Calculated properties

ordered GaP0.6Sb0.4 (space group R3m, #160) by HISS -> conventional cell volume (hexagonal axes, 30 atoms) 694.4 Å³
LaAu3O4 (space group Pm-3n, #223) by PBEsol -> conventional cell volume (Z = 2) 230.1 Å³, volume per atom 14.38 Å³
Cd2Al3GaSe8 (space group C2) by r2SCAN -> conventional cell volume 730.2 Å³, number of atoms in the cell 28
CuSi2P3 (space group Imm2, #44) by HSE06 -> conventional cell volume (12 atoms) 215.4 Å³
KSc2NbO6 (space group C2/m) by PBEsol -> conventional cell volume 495.0 Å³, number of atoms in the cell 40, volume per atom 12.37 Å³
rhombohedral CsGeCl3 (space group R3m) by r2SCAN+rVV10 -> conventional cell volume (hexagonal axes, 15 atoms) 461.6 Å³
D03 Cr3Al (space group Fm-3m, #225) by SevenNet-0 (machine-learned potential) -> conventional cell volume (16 atoms) 195.0 Å³
In2Te2BrI (space group Cm) by HSE06+D3 -> conventional cell volume 473.1 Å³, number of formula units Z 2
Ba3Ti2O6 (space group I4/mmm, #139) by r2SCAN -> conventional cell volume 345.6 Å³, number of formula units Z 2
BaPbHf2O6 (space group P4/mmm, #123) by PBE -> conventional cell volume (Z = 1) 145.3 Å³, volume per atom 14.53 Å³
BaPd2Al5 (space group Immm) by PET-OMat-S (machine-learned potential) -> conventional cell volume (16 atoms) 322.8 Å³
TaCuPtPd (space group I-4m2, #119) by HISS -> conventional cell volume (Z = 2) 116.8 Å³, volume per atom 14.61 Å³
Ta3WC4 (space group Pm-3m, #221) by MACE-MPA-0 (machine-learned potential) -> conventional cell volume (8 atoms) 87.81 Å³
IrRhZnAl (space group F-43m) by OFR2 -> conventional cell volume 212.1 Å³, number of atoms in the cell 16
Hg4Se3Te (space group R3m, #160) by HSE06 -> conventional cell volume (hexagonal axes) 741.8 Å³, number of formula units Z 3
Ru2CuAl3 (space group P4/mmm) by r2SCAN -> conventional cell volume 79.19 Å³, number of atoms in the cell 6
Sc5N4 (space group R-3m, #166) by r2SCAN+D3(BJ)-ATM -> conventional cell volume (hexagonal axes) 345.9 Å³, number of atoms in the cell 27, volume per atom 12.81 Å³
T-yttrium tantalate (space group I4_1/a, #88) by SevenNet-0 (machine-learned potential) -> conventional cell volume 306.0 Å³, number of atoms in the cell 24, volume per atom 12.75 Å³
Mn3MoS8 (space group R-3m) by rVV10 (remark: doubtful) -> conventional cell volume (hexagonal axes, 36 atoms) 671.0 Å³
alpha-NaFeO2-type potassium bismuth sulfide by r2SCAN -> conventional cell volume (hexagonal axes, Z = 3) 327.4 Å³
ScSbO3 (space group R3m, #160) by r2SCAN -> conventional cell volume (hexagonal axes) 221.8 Å³, number of atoms in the cell 15, volume per atom 14.79 Å³
GdCu2O4Cl (space group P4/mmm, #123) by r2SCAN -> conventional cell volume (8 atoms) 117.6 Å³
Nb4SiS4 (space group I4/mcm) by r2SCAN -> conventional cell volume (Z = 4) 1008 Å³
RbInSi2S6 (space group I4/mcm, #140) by r2SCAN+rVV10 -> conventional cell volume 1116 Å³, number of atoms in the cell 40, volume per atom 27.90 Å³
Tl2Cu3CrF12 (space group C2/m, #12) by r2SCAN+U -> conventional cell volume (36 atoms) 526.3 Å³
C54 RuAl2 by PBEsol -> conventional cell volume (Z = 8) 328.8 Å³
Tl2PbSnI6 (space group P4/mmm, #123) by PET-MAD-S 1.6 (machine-learned potential) -> conventional cell volume 479.3 Å³, number of formula units Z 1
PdCu4 (space group I4/m) by LDA -> conventional cell volume (Z = 2) 116.8 Å³
La3Fe2N6 (space group I4/mmm, #139) by PBEsol -> conventional cell volume (22 atoms) 284.9 Å³
ordered Zn0.625Cd0.375S (space group Cm, #8) by Stillinger-Weber (force field) -> conventional cell volume 691.7 Å³, number of atoms in the cell 32, volume per atom 21.62 Å³
Pb2SnS3 (space group P-3m1, #164) by LDA -> conventional cell volume 145.3 Å³, number of formula units Z 1
Hf2AlSi2 (space group Immm) by r2SCAN -> conventional cell volume 165.4 Å³, number of atoms in the cell 10